First-principles data

r²SCAN run on Cu2InSeS2 [Cc] finished: rigidity modulus = 23.2 GPa, Young modulus = 63.1 GPa, ν = 0.36, ρ_calc = 5.12 g/cm³, inverse volume compressibility = 74.0 GPa, universal anisotropy factor A_U = 1.2
r²SCAN run on PtGeSe [Pca21] finished: C44 = 62.9 GPa, C55 = 65.9 GPa, C66 = 63.9 GPa
r²SCAN run on VW2 [I4/mmm] finished: ħω_p = 6.72 eV, square root of the mean-square Fermi velocity = 7.59 ×10⁵ m/s, ρ_0 × λ = 9.04 ×10⁻¹⁶ Ω m², minimum unscreened plasma frequency = 6.52 eV, plasma frequency along the direction where it is highest = 6.82 eV, electrical resistivity times electron mean free path (ρ·λ) for transport along the best axis = 8.69 ×10⁻¹⁶ Ω m²
r2SCAN+U run on TiIrSiO6 [P42nm] finished: calculated direct band gap = 0.35 eV
r²SCAN run on Ag3F2 [I4/mmm] finished: imaginary part of the interband dielectric function at 0.5 eV = 0.00, imaginary part of the interband dielectric function at 0.75 eV = 0.00, imaginary part of the interband dielectric function at 1 eV = 0.00, imaginary part of the interband dielectric function at 1.25 eV = 0.00, imaginary part of the interband dielectric function at 1.5 eV = 0.00, imaginary part of the interband dielectric function at 2 eV = 0.48
r²SCAN run on Y₄NiS₃ [P2/c], (121) facet, spin polarization neglected finished: surface energy = 0.82 J/m^2
HSE06+D3 run on Bi₂TeSe₂ [R3̄m] finished: volume = 28.8 Å^3/atom
r2SCAN+rVV10 run on marshite (CuI), (211) facet finished: surface energy = 0.30 J/m^2
r²SCAN run on La3CeCu2O8 [Amm2], at 6 GPa finished: magnetization M = 0.01 μB per atom
r²SCAN run on HfTa₂N [P4/nmm] finished: reflectance (λ = 450 nm) = 49 %, reflectance (λ = 550 nm) = 50 %, reflectance (λ = 633 nm) = 62 %, reflectance (λ = 650 nm) = 64 %
rev-vdW-DF2 run on ZrMo₂O₈ [P3̄m1] finished: directional harmonic mean hole mass ⟨1/m_h*⟩⁻¹ = 3.219 m_0
r²SCAN run on Li2CePN [I4/mcm] finished: calculated band gap = 0.54 eV
HSE run on TlHgUBr₆ [P3̄1c] finished: calculated band gap = 1.31 eV
r²SCAN run on CoNb₃S₆ [P6₃22], antimony-for-niobium substitution (site 1 of 2), 1 in every 12 substituted (remark: doubtful: a missing or small moment may come from starting with too little spin, or none) finished: density of electronic states g(E) within roughly 0.4 eV on either side of the Fermi level = 0.453 states/eV per atom
r2SCANh run on Zn₁₆SiTe₁₅ [I4̄3m] finished: volume = 28.0 Å^3/atom
r²SCAN run on τ-MnAl [P4/mmm], (201) facet finished: work function Φ = 4.28 eV
r²SCAN run on Ca(N₃)₂ [Fddd], absolute temperature 300 K finished: frequency ω at which the normalized cumulative κ_L reaches 90% = 182 cm-1
r²SCAN run on Sr₆Au₅ [Immm] finished: colour parameter L* = 80, CIELAB a* = -3, yellowness (b*) = 39, metric chroma C*_ab = 39
GGA-PBEsol run on WRu₃Si₂ [P4/mmm] finished: calculated band gap = 0.00 eV
r²SCAN run on Sc2Ni2Cu [P4/mbm] finished: DOS at the Fermi level = 0.68 per eV per atom
r²SCAN run on La₆CoIr₂Au [R3] finished: colour parameter L* = 76, CIELAB a* = 0.00, yellowness (b*) = 3, metric chroma C*_ab = 3
r2SCAN+rVV10 shifted to the HSE06 gap run on AgCd5Cl12 [C2/m] finished: calculated absorption threshold measured from the band-gap energy = 0.02 eV, direct-transition absorption onset at α = 10 × 10⁴ cm⁻¹ = 3.28 eV, direct absorption coefficient at 589 nm = 0.20 per μm, photovoltaic efficiency limit of a 0.5 μm film from direct optical transitions = 18.1 %
optB88-vdW run on Hg₂Mg₂STe₃ [Pmmm] (remark: doubtful: it includes the strain energy of another functional's geometry) finished: formation energy from the elements = -0.52 eV atom⁻¹
HSE06 with spin–orbit coupling run on HfGeTe [P4/nmm], valence-band holes finished: maximum S²σ/τ at 900 K = 2.3 ×10¹⁰ W/(m K² s)
GW (G0W0 from r2SCAN) run on Ge3TeSe2 [P3m1] finished: calculated band gap = 0.69 eV
r²SCAN run on Li₂LaPuO₂Se₂ [P4mm] finished: effective valence band density of states (300 K) = 7.8e+20 cm⁻³, energy separation to the next valence band of the same spin = 0.04 eV, absolute VBM↑–VBM↓ separation = 1.62 eV
r2SCAN+rVV10 run on Sb₂Te₃(0001) covered by GeSe(001) finished: work of separation = 0.256 J/m^2, closest atomic contact across the interface = 3.22 Å, interface dipole = 0.0732 eV
r2SCAN+rVV10 with HSE06 band edges run on Zn₂TeSe [I4̄2d], lithium-for-zinc substitution, growth conditions giving the lowest defect formation energy finished: ΔH_f (E_F = E_VBM + E_g/2) = 0.01 eV
r2SCAN+rVV10 run on PbDyAgCl6 [P-31c] (remark: 4f levels left out) finished: energy above the convex hull = 39 meV/atom, ρ_calc = 4.57 g/cm³, ΔH_f (incl. SOC) = -1.774 eV atom⁻¹
r2SCAN+U shifted to the HSE06 gap run on Cd₂MnPaO₆ [P1̄] finished: refractive index at 589 nm in a direction 62° from the a axis = 2.08, refractive index at 589 nm at 21° to the c axis = 2.18, refractive index at 589 nm in a direction 31° from the a axis = 2.22
r2SCAN+rVV10 run on Cs₃Al₂As₃ [P2₁/m] finished: mean Bader atomic volume of cesium = 36.7 Å³, mean Bader atomic volume of aluminum = 7.8 Å³, mean Bader atomic volume of arsenic = 41.6 Å³
r2SCAN with spin–orbit coupling run on Cs₃Ta(O₂)₄ [I4̄2m], CB electrons finished: maximum S²σ/τ at 300 K = 9.8 ×10¹⁰ W/(m K² s), maximum S²σ/τ at 600 K = 20 ×10¹⁰ W/(m K² s), maximum S²σ/τ at 900 K = 24 ×10¹⁰ W/(m K² s)